Formula, Symmetry, Method, Remark, Result
MoSeTe, "P63mc, No. 186", PBE+D3(BJ), -, unit cell volume (Z = 2) 130.7 Å³; volume per atom 21.79 Å³
Bi3Sb3Se4S2Te3, "P1, No. 1", rev-vdW-DF2, -, unit cell volume (Z = 1) 439.3 Å³
γ-Ag2WO4, Fd-3m, PBE, -, cell volume V 852.9 Å³; number of formula units Z 8
Mg2Pb2Se3Te, "P1, No. 1", HSE06, -, unit cell volume 215.2 Å³; number of formula units Z 1
beta-Co, -, AM05, -, unit cell volume (4 atoms) 41.37 Å³; volume per atom 10.34 Å³
magnesite (MgCO3), "R-3c, No. 167", "PET-OMATPES (a learned potential that was trained on r²SCAN), at its own relaxed structure and not DFT's", -, "cell volume V (hexagonal axes, 30 atoms) 277.8 Å³"
Hg3Se2Te, "Cc, No. 9", r2SCAN, -, unit cell volume 754.5 Å³; number of formula units Z 4
Cu2Ga2Te3Se, "C2, No. 5", r2SCAN, -, cell volume V 413.9 Å³; number of atoms in the cell 16
TiCo3, "R-3m, No. 166", r2SCAN, doubtful, "cell volume (hexagonal axes, 36 atoms) 418.3 Å³; volume per atom 11.62 Å³"
Ba2MnTiO6, "R3m, No. 160", r2SCAN, -, volume of the unit cell (hexagonal axes) 784.8 Å³; number of formula units Z 6
Ho3NTe3, "Pnma, No. 62", HSE06, -, volume of the unit cell (28 atoms) 808.4 Å³
MnP-type NiSi, "Pnma, No. 62", HSE06+D3, -, cell volume V 90.32 Å³; number of atoms in the cell 8